DFT results

compound  symmetry  functional  total spin moment [μB per formula unit]
Ba2ScIrO6  Fm-3m  r²SCAN  2.0
L12 PtNi3  -  optB86b-vdW  2.28